{"formula": "Ca2Rh3As", "sg": "#166", "xc": "PET-OMAD-S (machine-learned potential)", "unit cell volume (hexagonal axes, 18 atoms) [Å³]": 308.5}